Computed values

[r2SCAN meta-GGA] BaH2TeO2F4 [Pmn2_1]: me* along a = 1.8 mₑ, electron effective mass along [001] = 2.5 mₑ, electron effective mass along b = 14 mₑ
[HSE06 + spin-orbit coupling] MgGaAlTe2Se2 [P1], valence-band holes: maximum power factor divided by relaxation time at room temperature = 13 ×10¹⁰ W/(m K² s), maximum power factor divided by relaxation time at 600 K = 30 ×10¹⁰ W/(m K² s), maximum power factor divided by relaxation time at 900 K = 38 ×10¹⁰ W/(m K² s)
[PBEsol+D3(BJ)] Cd4Sb2Se [I4/mmm]: cell volume per atom = 27.3 Å^3/atom
[r2SCAN with HSE06 band edges] CaIn2F8 [C2/m], Sn_{In}, optimal growth conditions for forming the defect: E_form (EF at midgap) = -1.06 eV
[r2SCAN+U+rVV10 shifted to the HSE06 gap] CsMnSeBr6 [P1]: calculated optical absorption onset relative to Eg = 0.00 eV, threshold energy for direct absorption of 10 per micrometer = 1.20 eV, theoretical maximum power conversion efficiency of a 0.5 μm thick solar cell from direct absorption = 33.4 %
[DFT (PBEsol)] Zn5SSe3Te [Imm2]: minimum optical phonon frequency ω_min at the Γ point (imaginary modes negative) = 46.23 1/cm
[r2SCAN meta-GGA] SrCaNp2O8 [P2/c]: conduction-band density-of-states effective mass = 15 mₑ, effective conduction band density of states (300 K) = 1.4e+21 cm^-3, energy difference from the first conduction band to the next with the same spin = 0.00 eV, mh* = 12 mₑ, valence band DOS mass = 14 mₑ, hole effective density of states (Nv) at room temperature = 1.3e+21 cm^-3
[r2SCAN meta-GGA] Sc3Pd12Cu [P4/mmm]: interband contribution to ε2 at 3 eV = 13, interband contribution to ε2 at 5 eV = 7.0
[r2SCAN meta-GGA] Mg3Al2 [Cmmm]: n(Al 3p) per atom summed over filled states = 2.8, band center ε_3p − EF of occupied Al states = -3.28 eV
[r2SCAN+rVV10] hexagonal GaS(0001)/hexagonal MoS2(0001) junction: interfacial work of separation = 0.253 J/m², shortest interatomic distance across the interface = 3.46 Å, interfacial dipole = -0.0714 eV
[r2SCAN meta-GGA] EuPdPtAl2 [P4/nmm]: absolute value of the spin moment μS at the Eu site (SOC included) = 6.75 μB
[r2SCAN meta-GGA] Cd2Ge2AsP3 [C2], +1% [100] uniaxial strain: cell volume per atom = 23.2 Å^3/atom
[r2SCAN+rVV10] I41/amd YSi2(001) on Fm-3m PbS(100): shortest interatomic distance across the interface = 2.52 Å
[r2SCAN meta-GGA] CrPt6Au [P4/mmm]: DOS at EF with SOC = 0.95 per eV per atom
[r2SCAN meta-GGA] Sc2CoSi2 [Pbam]: ρλ along the worst axis = 49.3 ×10⁻¹⁶ Ω m²
[r2SCAN meta-GGA] 24R-SiC: n(Si 3p) per atom summed over filled states = 2.0, n(C 2p) per atom summed over filled states = 3.8, occupied C 2p band centre relative to the VBM = -3.65 eV
[rigid-ion Morse (force field)] MgO [R3m]: minimum optical phonon frequency ω_min at the Γ point (imaginary modes negative) = 84.83 1/cm
[r2SCAN+rVV10] Sr4PbI4 [C2/m]: cell volume per atom = 42.4 Å^3/atom
[HSE06 hybrid DFT] Fr3Mn2Br7 [I4/mmm]: calculated electronic band gap = 4.34 eV
[DFT-LDA] WMoS2Te2 [Pm]: harmonic average of the effective mass of holes over crystal directions = 0.858 mₑ
[HSE06 + spin-orbit coupling] Sn2SeS3 [Pm], conduction electrons: Seebeck coefficient at 900 K and a carrier concentration of 1e+18 cm⁻³ = -692 uV/K, Seebeck coefficient at 900 K and a carrier concentration of 1e+19 cm⁻³ = -493 uV/K, Seebeck coefficient at 900 K and a carrier concentration of 1e+20 cm⁻³ = -298 uV/K, Seebeck coefficient at 900 K and a carrier concentration of 1e+21 cm⁻³ = -120 uV/K
[r2SCAN+rVV10] Ga4SbAs3 [P-43m]: calculated Eg^dir (with SOC) = 0.32 eV; vs lab value: GaAs0.75Sb0.25 (alloy, F-43m): band gap 1.08 eV (film, 300 K, photoemission)
[r2SCAN+rVV10] GaSnO2Cl [P2_1/m]: n(Sn 5p) per atom summed over filled states = 1.1, occupied Sn 5p band centre relative to the VBM = -2.71 eV, n(O 2p) per atom summed over filled states = 4.9, occupied O 2p band centre relative to the VBM = -3.85 eV, n(Cl 3p) per atom summed over filled states = 5.4, occupied Cl 3p band centre relative to the VBM = -2.36 eV
[r2SCAN meta-GGA] MoMn4Ir [F-43m]: interband contribution to ε2 at 3 eV = 24, interband contribution to ε2 at 5 eV = 11
[r2SCAN meta-GGA] AgCuHgSnS4 [I-4]: second-order elastic constant C11 = 80.6 GPa, second-order elastic constant C12 = 58.3 GPa, second-order elastic constant C13 = 55.9 GPa, second-order elastic constant C33 = 75.2 GPa, second-order elastic constant C44 = 26.0 GPa, second-order elastic constant C66 = 28.7 GPa
[r2SCAN meta-GGA] Mg14SnSb [P-6m2]: reflectance at a wavelength of 450 nm = 83 %, reflectance at a wavelength of 550 nm = 85 %, reflectance at a wavelength of 633 nm = 83 %, reflectance at a wavelength of 650 nm = 83 %
[HSE12s] Zr4Co [Ibam], (110) slab, 10.9 Å thin film (remark: doubtful: it includes the strain energy of another functional's geometry): surface energy = 1.33 J/m²
[r2SCAN+rVV10] I-4 Zr3Te(110) on F-43m AlAs(110) (remark: this method failed a lab check: work of separation): interfacial work of separation = 3.06 J/m²
[r2SCAN meta-GGA] Fe3Rh4Ge [P4/mmm]: avg. Im ε_inter for λ from 800 to 2500 nm = 38
[PET-OMat-S (machine-learned potential)] Sr2Zn2InGa5 [C2]: cell volume per atom = 22.3 Å^3/atom
[DFT (PBEsol)] BaAu3Si [I4mm] (remark: without LO-TO splitting): top zone-centre optical mode = 308 1/cm
[DFT (PBEsol)] Ge2SeTe, sheet: cell length a = 4.049 Å, lattice constant b = 4.185 Å, average nearest-neighbor distance = 2.597 Å, z_max − z_min of the atomic positions = 2.846 Å, shortest bond length from Se to its first coordination sphere = 2.494 Å, longest Se–neighbour distance in the first coordination sphere = 2.683 Å